DFT results

Ta<sub>4</sub>N<sub>5</sub> (space group I4/m) / PBEsol + SOC / free-carrier plasma frequency: 5.4 eV / RMS Fermi speed: 0.86 ×10⁶ m/s / spin-summed density of states at the Fermi energy: 0.17 per eV per atom / λ<sub>e</sub>-ph: 0.70 / electron-phonon coupling parameter for transport: 1.01 / λ<sub>tr</sub>-weighted median phonon energy: 16 meV
TiZrHf<sub>2</sub>Se<sub>8</sub> (space group P2), under biaxial strain of +0.8% in the (100) plane / rev-vdW-DF2 / E<sub>strained</sub> − E<sub>unstrained</sub>: 1.047 meV atom⁻¹ / avg. in-plane stress (+ = tension): 0.988 GPa
CuZrHf (space group I4mm) / PET-MAD-S 1.6 (machine-learned potential) / V/N: 18.9 Å^3/atom
CdCu<sub>2</sub>SiS<sub>3</sub>Se (space group Cm), (0 1 0) facet, thickness t = 15.5 Å / DFT (PBEsol) / surface electron affinity (EA): 4.31 eV
C11H10N2 (space group P-1) / r2SCAN+rVV10 / electron effective mass at 15° from c*: 3.4 m0 / conduction-band effective mass 13° off the ac-plane normal: 4.4 m0 / effective mass of electrons at an angle of 15° to the crystallographic a axis: 12 m0
zinc-blende HgSe, tungsten dopant on a mercury site (W<sub>Hg</sub>), 1 out of 16 / PET-OMat-S (machine-learned potential) / substitution energy E<sub>sub</sub>: 1.98 eV
Al<sub>2</sub>GaSc<sub>2</sub> (space group P4/mbm) / r2SCAN meta-GGA / unscreened Drude plasma energy: 3.50 eV / lowest plasmon energy: 14.46 eV / Q<sub>LSP</sub> (−ε′/ε″) at 633 nm: 0.03 / solar absorptance α<sub>s</sub> (opaque): 43 % / luminous transmittance T<sub>lum</sub> for a 10 nm thin film: 20 % / bandwidth of hyperbolic dispersion: 0.00 eV
BaRh2Ga2 (space group Fddd) / r2SCAN meta-GGA / heat of formation: -0.75 eV per atom
SnZr<sub>2</sub>HfS<sub>8</sub> (space group P3m1), antimony dopant on a sulfur site (Sb<sub>S</sub>) (site 1 of 8), 1 out of 24 / rVV10 (remark: doubtful: the moment doesn't fit the electron count, so bands are partly filled on this k-mesh) / total spin moment per cell: 0.750 μB / max. atomic spin moment m<sub>s</sub>: 0.166 μB
NiFe<sub>7</sub> (space group Cmmm), (001) biaxial strain, ε<sub>∥</sub> = +3.6%, ε<sub>⊥</sub> = 0 / EAM (force field) / E<sub>strained</sub> − E<sub>unstrained</sub>: 38.95 meV atom⁻¹ / avg. in-plane stress (+ = tension): 13.58 GPa
Ni<sub>2</sub>Mg<sub>2</sub>La (space group C2/m) / r2SCAN meta-GGA / bulk modulus: 60 GPa
Mo<sub>2</sub>SeS<sub>3</sub> (space group P-6m2) / r2SCAN+rVV10 and r2SCAN / frequency of the strongest IR mode: 294 1/cm / maximum IR mode intensity: 49.5 km/mol / summed IR intensity ΣI_IR: 118 km/mol / max. polar LO freq.: 468 1/cm